Simulation summary

When C_As in chalcopyrite MgSnAs2 [I-42d] (Δμ at the growth limit of lowest defect ΔHf) is calculated with r2SCAN+rVV10 with HSE06 band edges, the formation energy with Fermi level at valence band top (charge 0) is 3.40 eV and the formation energy with Fermi level at valence band top (charge -1) is 3.43 eV.
We ran OFR2 on cubic YbPd3 [Pm-3m] and found that its density of states within about 0.4 eV of the Fermi level is 0.778 states/eV per atom.
When a freestanding sheet of orthorhombic NbSe5 [Cmcm] (layer count 2) is calculated with r2SCAN+D3(BJ), the density of states within about 0.2 eV of the Fermi level is 0.299 states/eV per atom.
When monoclinic La4N2S3 [C2/c] (+3% uniaxial deformation along [010], cell otherwise fixed) is calculated with r2SCAN, the lowest optical phonon at the zone centre (negative if imaginary) is 65.19 cm⁻¹, the mean electronic relative permittivity is 6.217 and the long-wavelength refractive index (mean over directions) is 2.493.
When tetragonal MoPd9Au2 [P4/mmm] is calculated with r2SCAN, the hydrostatic bulk modulus is 186 GPa.
When FeRh3Pt12 [P4/mmm] is calculated with r2SCAN, the resistivity times mean free path along worst axis is 10.2 ×10⁻¹⁶ Ω m² and the spin polarisation of current is 12 %.
When trigonal CaOs2O6 [P-31m] is calculated with r2SCAN shifted to the HSE06 gap, the calculated onset above band gap is 0.27 eV, the onset of direct absorption at 10 per μm is 2.75 eV, the direct absorption at 589 nm is 0.00 per μm and the efficiency of an ideal solar cell 0.5 μm thick by direct absorption is 8.1 %.
When tetragonal Sr5Pd2Au [I4/mcm] is calculated with r2SCAN, the unscreened plasma energy of free electrons is 2.37 eV, the least unscreened plasma energy over polarisations is 2.27 eV, the lowest plasmon is 7.45 eV, the plasmonic quality −ε1/ε2 at 633 nm is 0.42, the sunlight absorbed by an opaque piece is 43 % and the daylight through a 10 nm film is 41 %.
When Ba2La2Cu2Ti2O11 [P4/mmm] is calculated with r2SCAN, the electron density of states mass is 2.0 m_e, the effective density of conduction states at 300 K is 7.3e+19 per cm³, the distance to the next conduction band of its spin is 0.00 eV, the hole mass is 0.60 m_e, the hole density of states mass is 2.7 m_e and the effective density of valence states at 300 K is 1.1e+20 per cm³.
When monoclinic RhSbP [P21/c] (at 600 kelvin) is calculated with r2SCAN, the cubic forces at classical thermal displacements percent of harmonic is 19, the four phonon percent of heat carrying phonons scattering is 5 and the tunnelling percent of conductivity is 1.
We ran HSE06 on Rh_Sn in orthorhombic strontium tin oxide [Imma] (25% Rh-doped) and found that its calculated gap between filled and empty levels is 1.387 eV, its net spin moment of the cell is 1 μB and its largest spin moment on one atom is 0.639 μB.
When LaSF(001) [P4/nmm] covered by PbZrO3(001) [Pbam] is calculated with r2SCAN+rVV10, the work of separation is 1.36 J/m², the shortest distance across is 2.37 Å and the interface dipole is -1.54 eV.
We ran r2SCAN on orthorhombic ScMn2B6 [Immm] and found that its calculated band gap is 0.00 eV.
We ran r2SCAN on tetragonal Ca2PtAu3Ga4 [P-4m2] and found that its width of hyperbolic range is 0.00 eV and its mean interband ε2 from 800 to 2500 nm is 46.
When monoclinic CuInZrSe3 [P21/m] is calculated with r2SCAN shifted to the HSE06 gap, the refractive index at long wavelengths is 3.39, the electronic permittivity is 11.5, the refractive index at 589 nm is 4.50, the birefringence at long wavelengths is 0.150, the birefringence at 589 nm is 1.498 and the onset of direct absorption at 1 per μm is 0.97 eV.
We ran HSE06 on Co5Ga4Al [P4/mmm] (-1.5% uniaxial strain along [110]) and found that its calculated band gap is 0.00 eV.